DFT results

| Crystal | Space group | Case | Method | Remark | Result |
|---|---|---|---|---|---|
| SrAgGe2O6 | No. 15 | - | r²SCAN | - | largest spin moment within a sphere 0.41 μB |
| ordered Mg0.5Zn0.5O | No. 33 | temperature: 300, grain: 20 | r²SCAN | - | lattice thermal conductivity in its best direction at 300 K by the Boltzmann equation in r2SCAN 27.00 W/(m K); mean lattice thermal conductivity with one isotope of each element at 300 K by the Boltzmann equation in r2SCAN 26.36 W/(m K); share of the heat-carrying phonons' scattering that is by four-phonon collisions at 300 K by the Boltzmann equation in r2SCAN 5.3 %; free path beyond which half of the heat is carried at 300 K by the Boltzmann equation in r2SCAN 160.0 nm; lattice thermal conductivity along a at 300 K by the Boltzmann equation in r2SCAN 23.65 W/(m K); lattice thermal conductivity along b at 300 K by the Boltzmann equation in r2SCAN 24.26 W/(m K) |
| YPdIn3 | Pnma | - | r²SCAN | - | nearest neighbours (Pd–In) 2.67 Å; nearest neighbours (Y–In) 3.23 Å |
| SrPd3Bi2 | No. 12 | - | r²SCAN | - | field gradient Vzz (Sr) -3.35 ×10²¹ V/m²; field gradient's asymmetry (Sr) 0.80; quadrupole coupling size (Sr) 24.7 MHz; highest NQR line (Sr) 3.89 MHz |
| AlGeP | P3m1 | - | HSE06 | - | calculated band gap 1.29 eV |
| K2O6IBr | No. 160 | - | LDA | doubtful: it includes the strain energy of another functional's geometry | energy of formation -1.07 eV/atom |
| NiTaF6 | I4/mmm | - | HSE06 | doubtful | calculated band gap 0.95 eV |
| RbK2MnS4 | No. 121 | - | r2SCAN+rVV10 | - | nearest neighbours (Mn–S) 2.11 Å; nearest neighbours (K–S) 3.03 Å; nearest neighbours (Rb–S) 3.40 Å |
| KTl2SnBr6 | No. 14 | - | r2SCAN+rVV10 | - | energy of formation -1.06 eV/atom |
| Ga5Al3N6As2 | No. 8 | - | r²SCAN | - | volume 13.4 Å³/atom |
| BaSrCaFeO6 | F-43m | - | r2SCAN+U | - | volume 13.5 Å³/atom |
| HoAgSn | No. 186 | - | HSE06 | - | undoped conductivity over relaxation time (300 K) 88 ×10¹⁸ per Ω m s; undoped conductivity over relaxation time (600 K) 88 ×10¹⁸ per Ω m s; undoped conductivity over relaxation time (900 K) 89 ×10¹⁸ per Ω m s |